1. zavaritskite (bismuth oxide fluoride): a fit to the RPA's screening (on r2SCAN's bands) screening wavenumber 1.36 Å⁻¹
2. Zr3NbIn2 [Cmmm]: r2SCAN meta-GGA Im ε_inter at ħω = 3 eV 18, Im ε_inter at ħω = 5 eV 10
3. ZnHf5 [P-62m]: PET-OMAD-S (machine-learned potential) Hill shear modulus 43.49 GPa, Young's modulus E in the Hill approximation 113.7 GPa, elastic constant C11 154.7 GPa, elastic constant C12 67.37 GPa, elastic constant C13 66.16 GPa, elastic constant C33 174.0 GPa
4. Al12BaO19 [P6_3mc]: r2SCAN meta-GGA formation enthalpy -3.31 eV per atom
5. RuNiLa2 [Amm2]: r2SCAN meta-GGA color coordinate L* 82, redness (a*) -1, b* value 3, colour coordinate C* (CIELAB) 3
6. GaZn4Sc [P6/mmm]: r2SCAN meta-GGA mean Sc Bader volume 11.1 Å^3, mean Zn Bader volume 16.5 Å^3, mean Ga Bader volume 18.7 Å^3
7. CrLaTeO6 [P-31c], calculated at 300 K: r2SCAN+U phonon thermal conductivity (κph) 7.8 W/(m K), isotopically pure lattice thermal conductivity 7.8 W/(m K), lattice thermal conductivity including grain-boundary scattering (100 nm grains) 5.7 W/(m K), lattice thermal diffusivity αL 3.4 mm²/s, constant-volume heat capacity 2.29 MJ/(m³ K), anharmonic phonon linewidth as a percentage of phonon frequency (weighted by heat capacity) 0.94
8. ordered In0.25Al0.75P [P-43m], Al 2p core electrons, reference: aluminium, in space group 225: r2SCAN meta-GGA VBM-referenced binding energy (BE) 72.53 eV, core-level binding energy shift -0.17 eV, ΔBE (initial-state contribution) -0.96 eV, screening correction to the initial-state core-level shift 0.80 eV
9. GaN covered by Pr0.8Be0.2O0.85N0.37: r2SCAN with hybrid band edges (remark: a learned potential made the glass; 4f levels left out) valence-band edge of GaN above that of Pr0.8Be0.2O0.85N0.37 -0.606 eV
10. ZnBaS2 [Pnma]: r2SCAN+rVV10 me* along b 0.30 m_0, electron effective mass along c 0.50 m_0, me*[100] 0.81 m_0
11. MnW4V5 [P4/mmm]: r2SCAN meta-GGA DOS at EF with SOC 0.65 per eV per atom, atomisation energy per atom including spin-orbit effects 5.76 eV per atom
12. ZnPb3Se4 [I-42m]: WC hole effective mass (harmonic mean over directions) 0.514 m_0